Formula  Space group  Theory  Remark  Result
Ba3BiPu2O9  Cm  r²SCAN+U  -  net magnetic moment 0.00 μB per formula unit
FeTaP2I2  P-6m2  LDA  another spin order may be lower  magnetic moment 1.00 μB per formula unit
MnIn15Te8S16  Cm  HSEsol  -  net magnetic moment 4.0 μB per formula unit
Hg2SnSiAs4  I-4  HSE06  -  magnetic moment per formula unit 0.00 μB
RePtSe2Te2  P-3m1  HSE06  another spin order may be lower  magnetic moment per formula unit 1.86 μB
FeCuNi2  P2/m  PBEsol  another spin order may be lower  net magnetic moment per formula unit 3.92 μB
LaNiGeH  P4/nmm  r2SCAN  -  magnetic moment 0.00 μB/formula unit
CaNiIn5  P4/mmm  revTPSS  -  net magnetic moment per formula unit 0.00 μB
Ti2OsRh  Fm-3m  PBEsol  -  total magnetic moment 0.00 μB/formula unit
Ti4AlN2  Cmcm  r2SCAN  -  magnetic moment 0.00 μB per formula unit
RhCuF6  Cm  HSE06  another spin order may be lower  net magnetic moment per formula unit 2.0 μB
BiMg2AlO6  R3  HSE06  -  total magnetic moment 0.00 μB per formula unit
MgV2S4  Fd-3m  PBEsol  -  net magnetic moment per formula unit 4.00 μB
PbClF  P-62m  r²SCAN+rVV10  -  total spin moment 0.00 μB per formula unit
VRu3C  Pm-3m  r2SCAN  -  magnetic moment 0.82 μB per formula unit
Mg3ZnO4  Pm-3m  r2SCAN  -  magnetic moment 0.00 μB per formula unit
MoPt2-type VNi2  -  r2SCAN  -  net magnetic moment 0.00 μB/formula unit
MnFeCoNi  Pmm2  r2SCAN  another spin order may be lower  magnetic moment per formula unit 8.30 μB
PdAs  P63/mmc  r2SCAN  -  net moment 0.00 μB/formula unit
ZrAs2Se5  P2_1/m  r²SCAN+rVV10  -  magnetic moment 0.00 μB/formula unit
Sc5Ga3  P6_3/mcm  PBE  -  net magnetic moment 0.00 μB per formula unit
W2CoPt  Pmmm  r2SCAN  another spin order may be lower  total magnetic moment per formula unit 1.05 μB
Fe3PtB2  Fmm2  LDA  another spin order may be lower  total magnetic moment 6.13 μB/formula unit
HfVO4  I-4m2  PW91  another spin order may be lower  magnetic moment 0.99 μB per formula unit
ScTiCoNiAs2  R3m  r2SCAN  -  total magnetic moment 0.00 μB/formula unit
strontium fluoride iodide (SrIF)  P4/nmm  r²SCAN+rVV10  -  magnetic moment 0.00 μB per formula unit
Cr2NiRh  Pmmn  r2SCAN  -  total magnetic moment per formula unit 0.00 μB
Yb2Os2O7  Imma  r2SCAN  -  total spin moment 2.00 μB/formula unit
AgNpTiS4  Imma  r2SCAN  -  net moment 4.00 μB per formula unit
CrPd6Au2  C2/m  r2SCAN  not the ground state  total magnetic moment 3.49 μB per formula unit
HFeSe2  Cmcm  AM05  another spin order may be lower  net moment 0.65 μB per formula unit
Pd5As3  Pmm2  r²SCAN+rVV10  -  magnetic moment 0.00 μB per formula unit